Crystal, Space group, Theory, Result
Cd2OS, I-42d, r²SCANh, volume of the conventional unit cell (16 atoms) 325.2 Å³
KTl5In6Se12, P4/nbm, r²SCAN+rVV10, volume of the conventional unit cell 1341 Å³; number of formula units Z 2